r2SCAN+rVV10 run on Y4SbAs2 in Cmcm finished: asymmetry parameter of the electric field gradient at Sb = 0.85, Sb quadrupolar coupling magnitude = 152 MHz, maximum antimony nuclear quadrupole resonance (NQR) frequency = 41.1 MHz
r2SCAN meta-GGA run on HfNiPt in P4/nmm finished: asymmetry parameter of the electric field gradient at Hf = 0.00, principal EFG component V_zz at the Ni site = -1.08 ×10²¹ V/m², asymmetry parameter of the electric field gradient at Ni = 0.00
r2SCAN+U run on A-site-ordered perovskite YMn3Al4O12 finished: asymmetry parameter of the electric field gradient at Al = 0.00, Al quadrupolar coupling magnitude = 0.396 MHz, maximum aluminum nuclear quadrupole resonance (NQR) frequency = 0.119 MHz, principal EFG component V_zz at the O site = -3.99 ×10²¹ V/m², asymmetry parameter of the electric field gradient at O = 0.54, O quadrupolar coupling magnitude = 2.47 MHz
r2SCAN meta-GGA run on Hf3Au4Ge2 in P-62m finished: asymmetry parameter of the electric field gradient at Hf = 0.01, principal EFG component V_zz at the Ge site = -7.28 ×10²¹ V/m², asymmetry parameter of the electric field gradient at Ge = 0.00
r2SCAN meta-GGA run on Ti2Mn2Ir2ZnAl in P-4m2 finished: asymmetry parameter of the electric field gradient at Mn = 0.98, Mn quadrupolar coupling magnitude = 4.09 MHz, maximum manganese nuclear quadrupole resonance (NQR) frequency = 1.09 MHz, principal EFG component V_zz at the Zn site = -0.46 ×10²¹ V/m², asymmetry parameter of the electric field gradient at Zn = 0.24
r2SCAN meta-GGA run on Ca3Pt7B2 in R-3m finished: asymmetry parameter of the electric field gradient at B = 0.00
r2SCAN meta-GGA run on Nb2AuC in R3m finished: asymmetry parameter of the electric field gradient at C = 0.00
r2SCAN meta-GGA run on 1T-LiTiS2 finished: asymmetry parameter of the electric field gradient at S = 0.00, S quadrupolar coupling magnitude = 0.570 MHz, maximum sulfur nuclear quadrupole resonance (NQR) frequency = 0.285 MHz
r2SCAN+rVV10 run on Cs4PbSn3Cl12 in Im-3m finished: asymmetry parameter of the electric field gradient at Sn = 0.00
r2SCAN+U run on Li4LaCu3F12 in Im-3 finished: asymmetry parameter of the electric field gradient at Cu = 0.37, Cu quadrupolar coupling magnitude = 40.3 MHz, maximum copper nuclear quadrupole resonance (NQR) frequency = 20.6 MHz, principal EFG component V_zz at the F site = 5.35 ×10²¹ V/m², asymmetry parameter of the electric field gradient at F = 0.08
r2SCAN meta-GGA run on HfTiAgAu in P4mm finished: asymmetry parameter of the electric field gradient at Hf = 0.00, principal EFG component V_zz at the Ti site = 1.99 ×10²¹ V/m², asymmetry parameter of the electric field gradient at Ti = 0.00